Computed values

Ag₂SiP₂ (I4̄2d) / r2SCAN, without spin-orbit coupling, averaged at 300 K, over all directions / avg. mh*: 0.28 m_0
BaIn₄Te₇ (Pmn2₁) / r2SCAN+rVV10, without spin-orbit coupling, averaged at 300 K, over all directions / avg. mh*: 0.76 m_0
Ti3O3N2 (Cmcm) / r2SCAN, averaged at 300 K, over all directions / avg. mh*: 0.96 m_0
AgZn₂InTe₄ (I4̄2m) / r2SCAN, without spin-orbit coupling, averaged at 300 K, over all directions / avg. mh*: 0.51 m_0